DFT results

Calculations on Tc5Si3 (I4/mcm) with r2SCAN yield a unit-cell volume of 425.0 Å³ and a number of formula units Z of 4.
With PET-MAD-S 1.6 (machine-learned potential), we obtain for orthorhombic GeTiO4 (Pmmm) a unit-cell volume (Z = 2) of 118.5 Å³.
Calculations on tetragonal TaNbCr4 (I-4m2) with HSE06 yield a unit-cell volume of 161.8 Å³ and a number of formula units Z of 2.
Calculations on tetragonal Cu2AgIn (P4/mmm) with PBE+D4 yield a unit-cell volume of 60.91 Å³ and a number of atoms in the cell of 4.
Calculations on tetragonal SrAgTeCl (P4/nmm) with r2SCAN yield a unit-cell volume of 215.8 Å³ and a number of atoms in the cell of 8.
Calculations on trigonal Si2CGe (P3m1) with LDA yield a unit-cell volume (Z = 2) of 118.8 Å³ and a volume per atom of 14.85 Å³.
Calculations on orthorhombic InAlPAs (Pmm2) with PET-OMat-S+D3(BJ) (machine-learned potential) yield a unit-cell volume of 96.01 Å³, a number of formula units Z of 1 and a volume per atom of 24.00 Å³.
Calculations on orthorhombic Mg2SnTiO6 (Pmm2) with MACE-MPA-0 (machine-learned potential) yield a unit-cell volume (Z = 1) of 138.0 Å³.
With PBEsol+U, we obtain for tetragonal LuSbO4 (I41/amd) a unit-cell volume of 341.5 Å³ and a number of atoms in the cell of 24.
With r2SCAN+rVV10, we obtain for tetragonal BeCdSi2As4 (I-4) a unit-cell volume of 338.6 Å³ and a number of formula units Z of 2.
With r2SCAN+rVV10, we obtain for BaRuF6 (R-3) a unit-cell volume (hexagonal axes, 24 atoms) of 330.2 Å³.
With PBEsol, we obtain for monoclinic ordered Sc0.75Al0.25N (C2/m) a unit-cell volume (32 atoms) of 337.8 Å³.
With r2SCAN, we obtain for trigonal KSrSc6Au8Ge8 (P3) a unit-cell volume (72 atoms) of 1449 Å³ and a volume per atom of 20.13 Å³.
Calculations on tetragonal MgAu2SiS4 (I-42m) with HSE06 yield a unit-cell volume of 340.1 Å³ and a number of formula units Z of 2.
Calculations on triclinic InSbTe4 (P-1) with SevenNet-l3i5 (machine-learned potential) yield a unit-cell volume (Z = 4) of 780.0 Å³ and a volume per atom of 32.50 Å³.
Calculations on orthorhombic AuCu (Pmma) with HSE06 yield a unit-cell volume (4 atoms) of 59.38 Å³.
With PBEsol, we obtain for monoclinic Ga5Al3Sb5As3 (Pm) a unit-cell volume of 428.1 Å³ and a number of formula units Z of 1.
Calculations on InBi3 (R-3m) with r2SCAN+rVV10 yield a unit-cell volume (hexagonal axes, 12 atoms) of 382.7 Å³.
With HSE06, we obtain for BaSrY2O5 (P1) a unit-cell volume of 149.9 Å³, a number of atoms in the cell of 9 and a volume per atom of 16.65 Å³.
Calculations on LiPS (P21/m) with SCAN yield a unit-cell volume of 112.9 Å³ and a number of formula units Z of 2.
Calculations on orthorhombic Ag2S (P212121) with PBEsol yield a unit-cell volume of 208.6 Å³, a number of atoms in the cell of 12 and a volume per atom of 17.39 Å³.
With PBE, we obtain for fcc Fe (Fm-3m) (remark: not the ground state) a unit-cell volume of 42.34 Å³ and a number of atoms in the cell of 4.
Calculations on monoclinic Na3UI2Cl6 (C2/m) with r2SCAN+U yield a unit-cell volume (Z = 2) of 771.8 Å³ and a volume per atom of 32.16 Å³.
With PBE+U, we obtain for orthorhombic CdMn2O4 (Fddd) a unit-cell volume (Z = 8) of 702.2 Å³.
Calculations on trigonal Mg2Zn2SSe3 (P3m1) with PBEsol yield a unit-cell volume of 186.9 Å³ and a number of formula units Z of 1.
With r2SCAN, we obtain for hexagonal Pt2ZrAl (P63/mmc) a unit-cell volume (Z = 2) of 137.3 Å³.
Calculations on trigonal GeBiSe3 (P-31m) with optPBE-vdW yield a unit-cell volume (Z = 2) of 296.0 Å³ and a volume per atom of 29.60 Å³.
Calculations on tetragonal Pd5ZnAs (P4/mmm) with r2SCAN yield a unit-cell volume (Z = 1) of 107.6 Å³.
With LDA, we obtain for tetragonal Cd4SnTe5 (I4/mmm) a unit-cell volume of 540.4 Å³ and a number of formula units Z of 2.
Calculations on Th2Cu2Au (P4/mbm) with r2SCAN yield a unit-cell volume (Z = 2) of 215.1 Å³.
With optB88-vdW, we obtain for C15 Laves phase TaV2 a unit-cell volume of 361.7 Å³ and a number of formula units Z of 8.
With HSE06, we obtain for trigonal TlPbGaF6 (P3) (remark: doubtful: it relaxed to a cell whose proportions differ from the given one's by over 8%) a unit-cell volume (Z = 1) of 163.1 Å³.